Simulation summary

DFT (r2SCAN) gives the strontium bismuth oxide SrBiO3 (R3) an isochoric heat capacity (50 K) of 26.5 J/(mol K), an isochoric heat capacity (100 K) of 56.5 J/(mol K), an isochoric heat capacity (200 K) of 91.5 J/(mol K), an isochoric heat capacity (298 K) of 106.5 J/(mol K), an isochoric heat capacity (600 K) of 119.5 J/(mol K) and an isochoric heat capacity (1000 K) of 123.0 J/(mol K). DFT (r2SCAN) gives B3P2Bi (P3m1) a lowest optical phonon at the zone centre (negative if imaginary) of 53.08 cm⁻¹, a mean linear thermal expansion coefficient at 300 K of 3.805 10⁻⁶/K, a mean Grüneisen parameter at 300 K of 0.741, a heat capacity at constant pressure at 300 K of 102.48 J/(mol K) and an entropy at 298.15 K of 100.80 J/(mol K). DFT (r2SCAN) predicts that the lanthanum nickel silicide La3NiSi3 (C2/m) has an energy above hull of 44 meV/atom, a cohesive energy of 5.11 eV/atom, a states at Fermi level of 0.43 per eV per atom, an unenhanced Sommerfeld coefficient of 7.14 mJ/(mol K²) and a density of 5.75 g/cm³. DFT (r2SCAN) predicts that Pd3GeBi2 (Cmc21) has an energy above hull of 40 meV/atom, a cohesive energy of 3.79 eV/atom, a states at Fermi level of 0.31 per eV per atom, an unenhanced Sommerfeld coefficient of 4.38 mJ/(mol K²), a density of 11.03 g/cm³ and a formation energy with spin-orbit coupling of -0.289 eV/atom. DFT (r2SCAN) predicts that the uranium iron arsenide UFeAs2 (P4/nmm) has an energy above hull of 0.0 meV/atom, a cohesive energy of 4.66 eV/atom, a states at Fermi level of 0.23 per eV per atom, an unenhanced Sommerfeld coefficient of 2.12 mJ/(mol K²), a density of 9.78 g/cm³ and a formation energy with spin-orbit coupling of -0.699 eV/atom. DFT (r2SCAN) gives the Nb-Mn-Rh compound Nb2MnRh3 (Cmmm) an energy above hull of 11 meV/atom, a cohesive energy of 5.85 eV/atom, a states at Fermi level of 0.54 per eV per atom, an unenhanced Sommerfeld coefficient of 7.68 mJ/(mol K²) and a density of 10.13 g/cm³. DFT (r2SCAN) predicts that the strontium calcium oxide SrCa4O5 (C2/m) has an isochoric heat capacity (50 K) of 21 J/(mol K), an isochoric heat capacity (100 K) of 90 J/(mol K), an isochoric heat capacity (200 K) of 179 J/(mol K), an isochoric heat capacity (298 K) of 213 J/(mol K), an isochoric heat capacity (600 K) of 239 J/(mol K) and an isochoric heat capacity (1000 K) of 246 J/(mol K). DFT (r2SCAN) predicts that MgVCoRu (F-43m) has an energy above hull of 104 meV/atom, a cohesive energy of 4.45 eV/atom, a states at Fermi level of 0.19 per eV per atom, an unenhanced Sommerfeld coefficient of 1.76 mJ/(mol K²) and a density of 7.53 g/cm³.